First-principles data

Calculations on C14H28N2O6 (space group P-1) with r2SCAN+rVV10 yield an effective mass m_n* for electrons 16° away from [10−1] of 18 mₑ and an electron effective mass at 18° from the b axis of 25 mₑ.
With r2SCAN + SOC, we obtain for TaVMn2Fe2Ge2 (space group P-4m2) a local orbital moment on Fe for spin quantisation along the a axis of 0.080 Bohr magnetons.
With DFT (PBEsol), we obtain for CuGeP2 (space group I-42d) an elastic stiffness constant C33 of 125.4 GPa, an elastic stiffness constant C44 of 29.93 GPa and a Hill-averaged Poisson ratio of 0.402.
Calculations on Sr2SnGe2 (space group P4/mbm) with DFT (r2SCAN) yield an average QTAIM charge of Sr of 1.34 e, an average QTAIM charge of Sn of -0.52 e and an average QTAIM charge of Ge of -1.08 e.
With DFT (r2SCAN), we obtain for Ca2Ir3ZnSi4 (space group P-4m2) a shortest Ir–Si distance of 2.41 Å, a shortest Zn–Si distance of 2.47 Å and a shortest Ca–Si distance of 3.11 Å.
With GW (G0W0@r2SCAN), we obtain for MgZnO2 (space group P-4m2) (at 3 GPa) a theoretical band gap of 4.2 eV. Measurements on Mg0.5Zn0.5O (alloy) find a band gap of 4.5 eV (film, metastable solid solution).
With DFT (r2SCAN), we obtain for BaReOs3Si4 (space group Cm) an average volume per atom of 17 Å³ per atom.
Calculations on CsRbLi2S2 (space group P4mm) with DFT (r2SCAN) (remark: without LO-TO splitting) yield a top zone-centre optical mode of 390 cm⁻¹.
Calculations on MgFeCrO4 (space group P4122) with hybrid DFT (HSE06) yield a theoretical minimum direct band gap of 3.15 eV.
With r2SCAN+U, we obtain for Tl2Ni(SeO4)2·6H2O (space group P21/c) an onset of opposite-spin states below the top of the valence band of 0.11 eV and an opposite-spin conduction band edge above the CBM of 0.04 eV.
With hybrid DFT (HSE06), we obtain for C18H16FNO (space group P21) a theoretical minimum direct band gap of 4.07 eV and a theoretical band gap in the presence of spin-orbit coupling of 4.07 eV.
With DFT (r2SCAN), we obtain for BiTiSbO6 (space group P312) an elastic tensor component C11 of 283 GPa, an elastic tensor component C12 of 134 GPa, an elastic tensor component C13 of 100 GPa, an elastic tensor component C33 of 172 GPa, an elastic tensor component C44 of 71.8 GPa and an elastic tensor component C15 of 25.1 GPa.
Calculations on InSiTe3 (space group P-31m) (at 600 K) with r2SCAN+rVV10 yield a heat-carrier mean free path (median) of 19 nm, a κ-weighted median phonon speed of 1.9 km s⁻¹ and a median relaxation time of heat-carrying phonons of 8.8 ps.
Calculations on Sr5Mn3O12F (space group P63/m) with r2SCAN+U yield a hole effective mass m_h* in the (001) plane of 39 mₑ and a hole effective mass along c of 4.9 mₑ.
Calculations on Ra3Y2Cu2PtO10 (space group C2/m) with DFT (r2SCAN) yield a total magnetic moment per atom of 0.0 μB/atom.
Calculations on FeSCl7 (space group P21/c) with hybrid DFT (HSE06) yield a theoretical band gap of 3.6 eV.